Within HSE06, Cs4Pb2Cl4IBr3 [Amm2] is found to have a mean nearest-neighbour distance of I of 3.240 Å.